First-principles data

rhombohedral AlInO3 [R3c, rhombohedral] was studied in PET-OMAD-S (machine-learned potential), where its Hill-averaged shear modulus GH equals 95.01 GPa, its E_VRH equals 241.1 GPa, its stiffness matrix element C11 equals 362.5 GPa, its stiffness matrix element C12 equals 152.9 GPa, its stiffness matrix element C13 equals 94.20 GPa and its stiffness matrix element C33 equals 223.4 GPa.